{"compound": "W2V2Se3Te5", "space_group": "P3m1", "method": "DFT-LDA", "remark": "another spin order may be lower", "net moment [μB/formula unit]": 1.45}
{"compound": "Li2PtAl", "space_group": "F-43m", "method": "r2SCAN meta-GGA", "magnetic moment per formula unit [μB]": 0.00}
{"compound": "Li4AlOsO6", "space_group": "C2", "method": "r2SCAN meta-GGA", "net moment per formula unit [μB]": 0.00}
{"compound": "Rb2MnCl4", "space_group": "P21/m", "method": "GGA-PBE", "net magnetic moment [μB per formula unit]": 0.00}
{"compound": "Rb2PdS8", "space_group": "I41/acd", "method": "r2SCAN+rVV10", "total magnetic moment per formula unit [μB]": 0.00}
{"compound": "Na2MnV3O8", "space_group": "R3c", "method": "PBE+U", "remark": "another spin order may be lower", "magnetic moment [μB/formula unit]": 7.99}
{"compound": "CrGe2Se2S", "space_group": "Immm", "method": "r2SCAN meta-GGA", "remark": "another spin order may be lower", "net magnetic moment [μB per formula unit]": 4.00}
{"compound": "Pa2UO7", "space_group": "R-3m", "method": "r2SCAN meta-GGA", "magnetic moment per formula unit [μB]": 2.0}
{"compound": "Pd3SnO8", "space_group": "P2_1/m", "method": "r2SCAN meta-GGA", "magnetic moment [μB/formula unit]": 0.00}
{"compound": "LaY2C4", "space_group": "C2/m", "method": "vdW-DF3-opt2", "net moment per formula unit [μB]": 0.00}
{"compound": "CsFe2P6O18", "space_group": "Cm", "method": "PBE+U", "remark": "another spin order may be lower", "magnetic moment [μB per formula unit]": 8.99}
{"compound": "VRh2Sn", "space_group": "I4/mmm", "method": "r2SCAN+SOC", "remark": "other calculations of this phase find no net moment", "total magnetic moment [μB/formula unit]": 1.87}
{"compound": "Cs2SnBiAs", "space_group": "Pbam", "method": "r2SCAN meta-GGA", "total spin moment per formula unit [μB]": 0.00}
{"compound": "Ru2Be2Al", "space_group": "P4/mbm", "method": "r2SCAN meta-GGA", "total spin moment [μB/formula unit]": 0.00}
{"compound": "Li2DyIn", "space_group": "Fm-3m", "method": "GGA-PBE", "remark": "another spin order may be lower", "net magnetic moment [μB per formula unit]": 4.81}
{"compound": "ReNiSiP", "space_group": "P6_3mc", "method": "r2SCAN meta-GGA", "total spin moment [μB/formula unit]": 0.00}